## La2Mg4RuPd (space group No. 38)
DFT-r2SCAN results
Re ε_r at 633 nm wavelength: -3.4
imaginary part of the dielectric function at 633 nm: 18

## Zr3Rh2PtAl3 (space group No. 189)
DFT-r2SCAN results
Re ε_r at 633 nm wavelength: 1.3
imaginary part of the dielectric function at 633 nm: 30

## PdZr2S4 (space group Fd-3m)
DFT-r2SCAN results
Re ε_r at 633 nm wavelength: 3.3
imaginary part of the dielectric function at 633 nm: 15

## Y2Ru3 (space group No. 64)
DFT-r2SCAN results
Re ε_r at 633 nm wavelength: 2.7
imaginary part of the dielectric function at 633 nm: 24

## YFe3Si2 (space group No. 191)
DFT-r2SCAN results
Re ε_r at 633 nm wavelength: -1.5
imaginary part of the dielectric function at 633 nm: 23

## IrZn2 (space group P4/mmm)
DFT-r2SCAN results
Re ε_r at 633 nm wavelength: -7.3
imaginary part of the dielectric function at 633 nm: 6.6

## MgHf2Zr3N6 (space group No. 12)
DFT-r2SCAN results
Re ε_r at 633 nm wavelength: -9.8
imaginary part of the dielectric function at 633 nm: 4.1

## PdAuTe4 (space group No. 10)
r2SCAN+rVV10 results
Re ε_r at 633 nm wavelength: -18
imaginary part of the dielectric function at 633 nm: 25

## Y2MgZrN (space group No. 123)
DFT-r2SCAN results
Re ε_r at 633 nm wavelength: 5.2
imaginary part of the dielectric function at 633 nm: 14

## Zr2PdGa (space group No. 38)
DFT-r2SCAN results
Re ε_r at 633 nm wavelength: 0.34
imaginary part of the dielectric function at 633 nm: 19

## YSc2ZnO (space group No. 123)
DFT-r2SCAN results
Re ε_r at 633 nm wavelength: 0.58
imaginary part of the dielectric function at 633 nm: 23

## Sc2Pd6Ga (space group No. 166)
DFT-r2SCAN results
Re ε_r at 633 nm wavelength: 0.92
imaginary part of the dielectric function at 633 nm: 28

## Ca8Mg2Ag (space group No. 12)
DFT-r2SCAN results
Re ε_r at 633 nm wavelength: -8.6
imaginary part of the dielectric function at 633 nm: 5.3

## SbSe2 (space group Cmcm)
r2SCAN+rVV10 results
Re ε_r at 633 nm wavelength: 8.5
imaginary part of the dielectric function at 633 nm: 19

## Co2NiRh (space group No. 51)
DFT-r2SCAN results
Re ε_r at 633 nm wavelength: -13
imaginary part of the dielectric function at 633 nm: 26

## Zr2Tc (space group No. 63)
DFT-r2SCAN results
Re ε_r at 633 nm wavelength: 6.3
imaginary part of the dielectric function at 633 nm: 23

## Ba2Zn3Al4Si (space group No. 115)
DFT-r2SCAN results
Re ε_r at 633 nm wavelength: 0.29
imaginary part of the dielectric function at 633 nm: 24

## Au6In5 (space group No. 65)
DFT-r2SCAN results
Re ε_r at 633 nm wavelength: -25
imaginary part of the dielectric function at 633 nm: 16

## La10Sn4O3 (space group I4/mmm)
DFT-r2SCAN results
imaginary part of the dielectric function at 633 nm: 15

## Hf2Ni6Al (space group No. 164)
DFT-r2SCAN results
Re ε_r at 633 nm wavelength: -4.6
imaginary part of the dielectric function at 633 nm: 24

## CrB (space group No. 63)
DFT-r2SCAN results
Re ε_r at 633 nm wavelength: -3.6
imaginary part of the dielectric function at 633 nm: 18

## PtZn5 (space group No. 65)
DFT-r2SCAN results
Re ε_r at 633 nm wavelength: -14
imaginary part of the dielectric function at 633 nm: 24

## La2AuZn4Ge3 (space group No. 115)
DFT-r2SCAN results
Re ε_r at 633 nm wavelength: 3.6
imaginary part of the dielectric function at 633 nm: 25

## NiGa4 (space group No. 229)
DFT-r2SCAN results
Re ε_r at 633 nm wavelength: -15
imaginary part of the dielectric function at 633 nm: 20